Simulation summary

1. ordered Hg0.25Cd0.75O (space group Pmmm), on the lattice of MnCd3O4: PET-OMat-S (machine-learned potential) Γ-point frequency of the computational cell's topmost phonon branch 430.8 1/cm
2. HfO2 (space group Pa-3): DFT-r2SCAN Γ-point frequency of the computational cell's topmost phonon branch 698.4 1/cm
3. Co4Sb3AsS4 (space group P1): DFT-r2SCAN Γ-point frequency of the computational cell's topmost phonon branch 384.2 1/cm, ΔH_mix relative to CoAsS (Pca21) and CoSbS (Pca21) 18.34 meV atom⁻¹
4. Zn6SeO5 (space group P31m): DFT-r2SCAN Γ-point frequency of the computational cell's topmost phonon branch 527.1 1/cm, ΔH_mix relative to ZnO (P63mc) and ZnSe (P63mc) 67.20 meV atom⁻¹
5. Mg2SnO4 (space group Pbam): DFT-PBEsol Γ-point frequency of the computational cell's topmost phonon branch 675.4 1/cm
6. NiPtAl4 (space group P4/mmm): DFT-PBEsol (remark: doubtful) Γ-point frequency of the computational cell's topmost phonon branch 361.3 1/cm
7. ordered Ba2Sn0.5Si0.5O4 (space group Pm): DFT-r2SCAN Γ-point frequency of the computational cell's topmost phonon branch 879.4 1/cm
8. SnSi3Ge4 (space group Pm): DFT-PBEsol Γ-point frequency of the computational cell's topmost phonon branch 452.7 1/cm, ΔH_mix relative to SnGe (Pmna) and SiGe (Pmna) 30.57 meV atom⁻¹
9. Sn4AsIBr4 (space group Cm): PET-OMat-S (machine-learned potential) Γ-point frequency of the computational cell's topmost phonon branch 155.6 1/cm, ΔH_mix relative to Sn4AsI5 (C2/m) and Sn4AsBr5 (C2/m) 0.571 meV atom⁻¹
10. ordered LaOBr0.25Cl0.25I0.5 (space group I4mm): DFT-HSE06 Γ-point frequency of the computational cell's topmost phonon branch 539.3 1/cm, ΔH_mix relative to La2O2ClI (P4mm) and La2O2BrI (P4mm) 1.181 meV atom⁻¹
11. AgInGa4Te2S2Se4 (space group P2): SevenNet-0 (machine-learned potential) Γ-point frequency of the computational cell's topmost phonon branch 257.7 1/cm, ΔH_mix relative to AgInGa4S4Se4 (P-42m) and AgInGa4Te4Se4 (P-42m) -3.28 meV atom⁻¹
12. BaTe3 (barium tritelluride) (space group P-42_1m): DFT-r2SCAN Γ-point frequency of the computational cell's topmost phonon branch 167.8 1/cm